La6Ag3Ga in P21/m was studied in r2SCAN, where its volume of the unit cell equals 590.0 Å³ and its number of formula units Z equals 2.
ordered Ta3ZnAl0.5In1.5 in I4mm, No. 107 was studied in PET-OMAD-S (machine-learned potential), where its volume of the unit cell (24 atoms) equals 414.7 Å³.
Within PBEsol, GaAu2Te3 in Cc, No. 9 is found to have a volume of the unit cell (Z = 4) of 704.6 Å³.
SrBaSi4 in F-43m, No. 216 was studied in PBEsol, where its volume of the unit cell equals 539.8 Å³, its number of formula units Z equals 4 and its volume per atom equals 22.49 Å³.
Ag3La2CsS5 in Cmcm, No. 63 was studied in r2SCAN+rVV10, where its volume of the unit cell (44 atoms) equals 1111 Å³ and its volume per atom equals 25.24 Å³.
Within SOGGA, ordered BaS0.5Te0.5 in R3m, No. 160 is found to have a volume of the unit cell (hexagonal axes, 12 atoms) of 431.8 Å³ and a volume per atom of 35.98 Å³.
Within r2SCAN, Fe2CsO4 in P-62c, No. 190 is found to have a volume of the unit cell of 254.4 Å³ and a number of formula units Z of 2.
Within HSE06, Sr2OsRuFe2Si4 in C222 (remark: not the ground state) is found to have a volume of the unit cell of 350.8 Å³, a number of atoms in the cell of 20 and a volume per atom of 17.54 Å³.
CuCo2Nb in Immm, No. 71 was studied in PBEsol, where its volume of the unit cell equals 96.22 Å³ and its number of atoms in the cell equals 8.
Within PET-OMat-S (machine-learned potential), Fe2PtPd2Ni3 in Pmm2 is found to have a volume of the unit cell (Z = 1) of 103.6 Å³ and a volume per atom of 12.94 Å³.
Within optB88-vdW, Sn2S3Te in P3m1 is found to have a volume of the unit cell of 155.6 Å³ and a number of formula units Z of 1.
NiBiPb6TlSi6O21 in R32, No. 155 was studied in r2SCAN, where its volume of the unit cell (hexagonal axes, Z = 6) equals 3173 Å³.
In6AuAg2Ni3Pd3 in R3, No. 146 was studied in PBEsol, where its volume of the unit cell (hexagonal axes, Z = 3) equals 795.7 Å³.
Within rigid-ion Morse (force field), TiGe3O8 in P2, No. 3 is found to have a volume of the unit cell of 115.3 Å³ and a number of atoms in the cell of 12.
Within HSE06, InBiAu in F-43m, No. 216 is found to have a volume of the unit cell (12 atoms) of 319.1 Å³.
molybdenum diiodide (MoI2) in Cmce, No. 64 was studied in SCAN, where its volume of the unit cell (Z = 24) equals 2683 Å³.
Within HSE03, HgCdS2 in Pmc21, No. 26 is found to have a volume of the unit cell of 206.5 Å³ and a number of formula units Z of 2.
InAl2As3 in I-42d was studied in r2SCAN+rVV10, where its volume of the unit cell equals 1168 Å³, its number of formula units Z equals 8 and its volume per atom equals 24.33 Å³.
Within SevenNet-0+D3(BJ) (machine-learned potential), Nb2Zr2Ca2SrO12 in R-3m, No. 166 is found to have a volume of the unit cell (hexagonal axes, 57 atoms) of 807.5 Å³ and a volume per atom of 14.17 Å³.
SrP in Fm-3m, No. 225 was studied in PBEsol, where its volume of the unit cell (8 atoms) equals 229.0 Å³.
Within r2SCAN, Hf2CrN4 in Pnma, No. 62 is found to have a volume of the unit cell (28 atoms) of 290.6 Å³ and a volume per atom of 10.38 Å³.
Within SCAN, La2Au2MgSn in P3m1 is found to have a volume of the unit cell (Z = 1) of 156.3 Å³.
Within r2SCAN+rVV10, TlBa2NaPo4 in I-42m, No. 121 is found to have a volume of the unit cell of 590.6 Å³ and a number of atoms in the cell of 16.
Al6SbAs5 in P31m, No. 157 was studied in PBEsol, where its volume of the unit cell (Z = 1) equals 286.5 Å³ and its volume per atom equals 23.88 Å³.
lithium perrhenate (LiReO4) in I-4, No. 82 was studied in PBEsol, where its volume of the unit cell (Z = 2) equals 303.9 Å³.
Pb2Ti2P3F3 in Pmmm was studied in LDA, where its volume of the unit cell (Z = 1) equals 169.4 Å³ and its volume per atom equals 16.94 Å³.
Zn2MgO3 in P3m1, No. 156 was studied in MACE-MPA-0 (machine-learned potential), where its volume of the unit cell equals 147.8 Å³, its number of formula units Z equals 2 and its volume per atom equals 12.32 Å³.
Pb2SnRuO6 in P4/mmm was studied in PBEsol, where its volume of the unit cell equals 128.3 Å³ and its number of formula units Z equals 1.
Within MS2, AgCa2As in Fm-3m, No. 225 is found to have a volume of the unit cell (Z = 4) of 384.0 Å³ and a volume per atom of 24.00 Å³.
Within r2SCAN, YSiTe3 in R-3, No. 148 is found to have a volume of the unit cell (hexagonal axes, 30 atoms) of 1046 Å³.
PtPdLa4Si6 in C2, No. 5 was studied in HSEsol, where its volume of the unit cell equals 507.7 Å³ and its number of atoms in the cell equals 24.
Within PBE, CaF2-type In2Au is found to have a volume of the unit cell (12 atoms) of 299.3 Å³.